Simulation summary

| Formula | Theory | Remark | Work function of the parted electrode [eV] | Unrelaxed work of separation [J/m²] |
|---|---|---|---|---|
| ZrO2 with a Ti3Fe overlayer | DFT (r2SCAN) | a learned potential made the glass | 3.557 | 4.353 |
| HfSiO4 with a crystalline Ta3Ir overlayer, with 7 O/nm² at the interface | DFT (r2SCAN) | a learned potential made the glass | 4.844 | 1.558 |